{"formula": "PdInTaO6", "sg": "P42nm, tetragonal", "xc": "r²SCAN", "volume of the unit cell [Å³]": 211.1, "number of formula units Z": 2}